Computed values

monoclinic In3BiSe [P21/m] by r²SCAN+rVV10 => modulus of elasticity in shear 15.6 GPa, Young's modulus 39.5 GPa, Poisson's ratio σ 0.27, density ρ 7.01 g cm⁻³, bulk modulus −V(∂P/∂V) 27.5 GPa, universal elastic anisotropy index 0.62
rhombohedral Tl4AgNb3O14 [R-3m] by r2SCAN meta-GGA => modulus of elasticity in shear 65 GPa, Young's modulus 171 GPa